Q: What does r²SCAN give for Al1 La1 Rh1 (Pbcm, no. 57)?
A: The cell volume V (Z = 4) is 257.0 Å³.

Q: What does GGA-PBE give for Cl2 Hg1 (Pnma, no. 62) (remark: it relaxed far from the starting structure)?
A: The cell volume V is 408.0 Å³ and the number of formula units Z is 4.

Task: estimate the HSEsol result for B6 P1 (R-3m, no. 166).
Answer: cell volume V (hexagonal axes, Z = 6) 360.4 Å³ and volume per atom 8.580 Å³

Task: estimate the LDA result for Hf1 Se1 Te1 (P3m1, no. 156).
Answer: cell volume V (Z = 1) 76.02 Å³

Task: estimate the LDA result for Br1 Cl1 Ge3 S2 (Cm, no. 8).
Answer: cell volume V 316.0 Å³ and number of atoms in the cell 14

Q: What does SCAN give for CaLaAuIn (F-43m)?
A: The cell volume V is 432.0 Å³ and the number of atoms in the cell is 16.

Q: What does HSE give for Ag4 Au4 Ga2 Sb1 (C2/m, no. 12)?
A: The cell volume V is 400.2 Å³, the number of atoms in the cell is 22 and the volume per atom is 18.19 Å³.

Task: estimate the GGA-PBEsol result for Al16 Hf1 Ir2 Ti3 (I4mm, no. 107).
Answer: cell volume V 708.3 Å³ and number of formula units Z 2

Task: estimate the r²SCAN result for C1 Fe3 Nb3 (Fd-3m, no. 227).
Answer: cell volume V 1521 Å³ and number of atoms in the cell 112

Q: What does r²SCAN give for ZnZrN2 (I-42d)?
A: The cell volume V (Z = 4) is 218.7 Å³ and the volume per atom is 13.67 Å³.

Task: estimate the GGA-PBEsol result for Ni1 Pt1 Si1 (P4/nmm, no. 129).
Answer: cell volume V 75.18 Å³ and number of formula units Z 2

Q: What does GGA-PBEsol give for Br2 Cl1 Cs1 Ge1 (P4mm, no. 99)?
A: The cell volume V (Z = 1) is 159.7 Å³ and the volume per atom is 31.93 Å³.